Computed values

r²SCAN+rVV10 run on CuCrSnTe4 in Imma finished: number of 5p electrons per tin atom in filled states = 2.3, number of 5s electrons per tellurium atom in filled states = 1.8, barycentre of the filled part of the Te 5s band referenced to the Fermi energy = -11.29 eV, number of 5p electrons per tellurium atom in filled states = 4.4, barycentre of the filled part of the Te 5p band referenced to the Fermi energy = -2.79 eV
r2SCAN run on Zn2Cu4Zr3 in P-3m1 finished: ε″ (interband, 3 eV) = 14, ε″ (interband, 5 eV) = 9.4
r²SCAN+rVV10 run on C14H10MnN6O4 in Cc finished: avg. Bader charge (Mn) = 1.56 e, avg. Bader charge (C) = 0.36 e, avg. Bader charge (O) = -1.27 e, avg. Bader charge (N) = -0.55 e, avg. Bader charge (H) = 0.17 e
r²SCAN+U run on CrAuF6 in R-3 finished: mean on-site interatomic force constant (IFC) for Au = 311 N/m, mean on-site interatomic force constant (IFC) for Cr = 424 N/m, mean on-site interatomic force constant (IFC) for F = 123 N/m
r²SCAN+rVV10 run on C10H14N2NiO6 in P21 finished: DOS effective mass m_d* of the conduction band = 8.9 m₀, N_c at 300 K = 6.6e+20 cm^-3, energy separation to the next conduction band of the same spin = 0.00 eV, hole mass = 11 m₀, in-plane hole mass = 8.2 m₀, hole density-of-states effective mass = 6.6 m₀
r2SCAN run on SrGeP2O8 in C2/m finished: formation energy relative to the convex hull = 0.0 meV/atom, cohesive energy = 5.48 eV per atom, calculated density = 3.97 g/cm^3
r²SCAN+rVV10 with HSE06 band edges run on Fm-3m BaF2(110) on Aea2 Si2CN4(100) finished: VBM of the film relative to the substrate = -2.39 eV, CBM of the film relative to the substrate = 0.677 eV
r2SCAN run on BeLiKO2 in C2/c finished: Be–O nearest-neighbor distance = 1.67 angstrom, Li–O nearest-neighbor distance = 1.94 angstrom, K–Li nearest-neighbor distance = 2.51 angstrom
DD-RSH-CAM run on CdMg2Te3 in Cc, tellurium vacancy, Wyck. 4a, frac. coords. 0.37 0.09 0.12 (remark: further charges may be stable) finished: (0/+2) level relative to the valence band maximum = 1.67 eV, (0/+2) level's depth below the conduction band minimum = 1.63 eV, (-2/0) level relative to the valence band maximum = 2.70 eV, (-2/0) level's depth below the conduction band minimum = 0.60 eV
HSE06 + SOC run on TaFeP in Pnma, electrons finished: Seebeck coefficient at 300 K and a carrier concentration of 1e+18 cm⁻³ = -4 μV K⁻¹, Seebeck coefficient at 300 K and a carrier concentration of 1e+19 cm⁻³ = -4 μV K⁻¹, Seebeck coefficient at 300 K and a carrier concentration of 1e+20 cm⁻³ = -4 μV K⁻¹, Seebeck coefficient at 300 K and a carrier concentration of 1e+21 cm⁻³ = -4 μV K⁻¹
HSE06 run on HfSi2C3 in Imm2, (100) surface, 8.0 Å film finished: E_vac − E_VBM = 4.74 eV
WC run on ZnSb2SeSCl2 in Cm finished: calculated E_g (direct) = 1.270 eV
r²SCAN+rVV10 run on Bi(0001) on a TaN-terminated TaN(11−21) (ε-TaN structure) substrate finished: work of interfacial separation per unit area = 1.64 J m⁻², work of adhesion (capped at twice the metal surface energy) = 0.62 J m⁻², contact angle (CA) = 0 °, interlayer distance at the interface = 1.97 angstrom
r²SCAN+rVV10 run on Cd5HgBr12 in C2/m finished: Cd–Br nearest-neighbor distance = 2.78 angstrom, Hg–Br nearest-neighbor distance = 2.82 angstrom
HSE06 + SOC run on Zn4P6N12Se in I-43m, electrons finished: Seebeck coefficient at 900 K and a carrier concentration of 1e+18 cm⁻³ = -655 μV K⁻¹, Seebeck coefficient at 900 K and a carrier concentration of 1e+19 cm⁻³ = -458 μV K⁻¹, Seebeck coefficient at 900 K and a carrier concentration of 1e+20 cm⁻³ = -269 μV K⁻¹, Seebeck coefficient at 900 K and a carrier concentration of 1e+21 cm⁻³ = -132 μV K⁻¹
r²SCAN+rVV10 run on C10H11MnO3 in P21/m finished: number of 3d electrons per manganese atom in filled states = 5.9, Mn 3d-band center vs. VBM (occupied states) = -1.26 eV, number of 1s electrons per hydrogen atom in filled states = 0.6, H 1s-band center vs. VBM (occupied states) = -5.01 eV, number of 2p electrons per carbon atom in filled states = 2.7, C 2p-band center vs. VBM (occupied states) = -4.76 eV